When I41/amd Sn(100) on Im-3m Ta(110) is calculated with r2SCAN+rVV10, the W_sep is 2.87 J m-2, the shortest interatomic distance across the interface is 2.79 Å and the work function of the film minus that of the substrate is -0.736 eV.
When TmTl(100) grown on In4Se3(100) is calculated with r2SCAN+rVV10 (remark: this method failed a lab check: work of separation), the W_sep is 2.83 J m-2.
We ran r2SCAN+rVV10 on Pnnm FeSe2(101) on Pnma YCuS2(100) and found that its W_sep is 0.38 J m-2, its shortest interatomic distance across the interface is 2.35 Å and its interface dipole is -0.34 eV.
When Tl(0001) grown on ScCl3(0001) is calculated with r2SCAN+rVV10 (remark: this method failed a lab check: work of separation), the W_sep is 0.30 J m-2.
We ran r2SCAN+rVV10 on Hf5Ge3(10-10) grown on ZnSe(110) (remark: this method failed a lab check: work of separation) and found that its W_sep is 2.22 J m-2.
When LaZn(110) grown on CoSi(110) is calculated with r2SCAN+rVV10, the W_sep is 2.68 J m-2, the shortest interatomic distance across the interface is 2.53 Å and the work function of the film minus that of the substrate is -1.86 eV.
We ran r2SCAN+rVV10 on Ag(111) grown on ε-GaSe(0001) (remark: this method failed a lab check: work of separation) and found that its W_sep is 0.514 J m-2.
When TiN(100) grown on KCl(100) is calculated with r2SCAN+rVV10 (remark: this method failed a lab check: work of separation), the W_sep is 0.335 J m-2.
We ran r2SCAN+rVV10 on W(110)/TaN-terminated ε-Fe2N-structured Ta2N(−12−11) and found that its W_sep is 4.82 J m-2, its metal–substrate work of adhesion Wa (not exceeding 2σ_metal) is 4.82 J m-2, its Young contact angle θY is 76.5 ° and its film–substrate separation is 2.28 Å.
When Sb(0001) grown on Al5C3N(0001) is calculated with r2SCAN+rVV10 (remark: this method failed a lab check: work of separation), the W_sep is 0.385 J m-2.
When YPd3(100) grown on AgIn5Se8(001) is calculated with r2SCAN+rVV10 (remark: this method failed a lab check: work of separation), the W_sep is 1.58 J m-2.
When P6/mmm MgB2(10-11) on Fm-3m MgO(100), fit 2 is calculated with r2SCAN+rVV10 (remark: this method failed a lab check: work of separation), the W_sep is 0.639 J m-2.
When P-6m2 MoP(0001) on P63/mmc BaNiO3(10-10) is calculated with r2SCAN+rVV10 (remark: this method failed a lab check: work of separation), the W_sep is 2.19 J m-2.
When R3m MoS2(0001) on Fm-3m LiBr(100) is calculated with r2SCAN+rVV10, the W_sep is 0.246 J m-2, the shortest interatomic distance across the interface is 3.63 Å and the interface dipole is -0.0205 eV.
When KCl(100) grown on cubic CdSe(100) is calculated with r2SCAN+rVV10, the W_sep is 0.373 J m-2, the shortest interatomic distance across the interface is 2.79 Å and the interface dipole is -1.21 eV.
When Ti2PSe2 (2L) is calculated with r2SCAN+rVV10 (remark: this method failed a lab check: work of separation), the work of separation W_sep is 0.383 J m-2.